compound	space group	case	functional	remark	result
AcGe₂	#141	-	DFT-r2SCAN	-	bulk elastic modulus 66 GPa
TiRhPdCu	#47	-	DFT-r2SCAN	-	zz component of the Pd electric-field-gradient tensor in its principal axis system -7.26 ×10²¹ V/m²; EFG asymmetry parameter η at the Pd site 0.99; absolute value of the nuclear quadrupole coupling constant of palladium 116 MHz; maximum palladium nuclear quadrupole resonance (NQR) frequency 30.7 MHz; zz component of the Cu electric-field-gradient tensor in its principal axis system -2.86 ×10²¹ V/m²; EFG asymmetry parameter η at the Cu site 0.35
Bi₂FeIrO₈	#65	-	DFT-HSE06	-	maximum magnitude of the atomic-sphere moment μ(Fe) 3.99 μB; maximum magnitude of the atomic-sphere moment μ(Ir) 0.51 μB; maximum magnitude of the atomic-sphere moment μ(O) 0.10 μB
Cu₂MoS₄	#111	vacant S site (Va_S), under the most favorable growth conditions for the defect	r²SCAN+rVV10 with HSE06 band edges	-	formation energy with the Fermi level at midgap 2.69 eV
ZrCo₃B	#221	-	DFT (LDA)	-	lowest zone-center optical phonon frequency (negative if imaginary) 125.2 cm⁻¹
Zn₃N₂	#206	-	DFT-r2SCAN	-	electron DOS mass mde 0.027 m0; CB effective density of states at 300 K 1.1e+17 per cm³; spacing of the two lowest CBs 2.30 eV; hole effective mass 1.1 m0; hole DOS mass mdh 3.0 m0; Nv at 300 K 1.3e+20 per cm³
a-Al₀.₅₇Si₀.₂₃Mg₀.₂O₁.₅₁₅	-	-	r²SCAN+rVV10	a learned potential made the glass; this method failed its lab check; its conductivities tend to be low	κAF at 600 K 1.54 W/m·K
Ta₈Rh	#139	-	DFT-r2SCAN	-	phonon energy ħω below which 50% of the resistivity ρ(77 K) arises 14 meV
Na₃B₆O₁₀Br	#62	-	DFT-r2SCAN	-	elastic stiffness constant C44 34.2 GPa; elastic stiffness constant C55 34.3 GPa; elastic stiffness constant C66 35.2 GPa
LaMnC₂	#9	-	DFT-r2SCAN	-	zz component of the La electric-field-gradient tensor in its principal axis system 3.70 ×10²¹ V/m²; EFG asymmetry parameter η at the La site 0.50; absolute value of the nuclear quadrupole coupling constant of lanthanum 18.4 MHz; maximum lanthanum nuclear quadrupole resonance (NQR) frequency 3.84 MHz; zz component of the Mn electric-field-gradient tensor in its principal axis system 10.5 ×10²¹ V/m²; EFG asymmetry parameter η at the Mn site 0.25
Zn₂Hg₂SSe₃	#156	-	DFT-PBEsol	-	lowest zone-center optical phonon frequency (negative if imaginary) 23.71 cm⁻¹
Sc₃Ni₄As₄	#6	-	DFT-r2SCAN	-	4p-projected electron count per As site in the occupied bands 4.0; band center ε_4p − EF of occupied As states -3.96 eV
Rb2MgTlSb2	Ibam	-	r²SCAN+rVV10	-	unscreened Drude ħω_p 2.15 eV; smallest eigenvalue of the unscreened plasma frequency tensor 0.10 eV; lowest plasmon energy 10.19 eV; interband transition threshold 0.74 eV; fraction of incident sunlight absorbed by an opaque specimen 67 %; visible light transmittance of a 10 nm film 41 %
Co₆Ga₅Ge	#65	-	DFT-r2SCAN	-	average volume per atom 11.7 Å3/atom
Sb2S2Se	R-3m	-1.5% biaxial strain in the (0001) plane	r²SCAN+D3(BJ)	-	lowest zone-center optical phonon frequency (negative if imaginary) 55.83 cm⁻¹
YbAg₂(101) surface	#139	outermost layer Ag, subsurface Yb	DFT-r2SCAN	-	direction-averaged surface stress (tensile positive) -0.5 N/m
Sc3HfCo8	R3m	-	DFT-r2SCAN	-	spontaneous magnetization 0.59 T; spin polarization at EF -43 %
RbNa2F3	Immm	-	DFT-PBEsol	-	average electronic part of the relative permittivity 1.995; long-wavelength refractive index n∞ averaged over polarisation directions 1.413
CuCd2GaTe4	I-42m	-	Boltzmann equation in r²SCAN	-	fractional contribution of intermode tunnelling to κph at T = 300 K from the phonon Boltzmann equation in r2SCAN 2.24 %; ratio of κL in the most conductive direction to that in the least conductive at 300 K (Boltzmann transport, r²SCAN) 1.10; smallest eigenvalue of the κL tensor at 300 K (r2SCAN-BTE) 4.11 W/m·K; average phonon linewidth-to-frequency ratio at 300 K from the Boltzmann transport equation with r2SCAN 1.74 %; Tr(κL)/3 (r2SCAN, T = 300 K) 4.38 W/m·K
DyAl	#221	-	DFT-r2SCAN	-	DOS at the Fermi level 0.31 per eV per atom
TiTa	P21/m	-	DFT-r2SCAN	-	titanium 3d density of states at the Fermi energy per eV per titanium atom 1.10; tantalum 5d density of states at the Fermi energy per eV per tantalum atom 0.87
2H-MoSe₂	-	F atom occupying a Se lattice site (F_Se)	r²SCAN+rVV10 with HSE06 band edges	-	(+1/0) charge transition level above the VBM 0.76 eV; (+1/0) charge transition level below the CBM 0.63 eV; (0/-1) charge transition level above the VBM 1.36 eV; (0/-1) charge transition level below the CBM 0.03 eV
monoclinic HfO₂	#14	In-Mg pair (In_Hf–Mg_Hf)	PBE0	the host may rearrange around In_Hf–Mg_Hf(+2); the host may rearrange around In_Hf(+1); the host may rearrange around Mg_Hf(+1)	Eb for (In_Hf-Mg_Hf)⁺² formed from In_Hf⁺¹ + Mg_Hf⁺¹ (energy released on pairing) 0.70 eV
Ba₂BiCoO₅	#62	-	r²SCAN+U	-	calculated electronic band gap 1.92 eV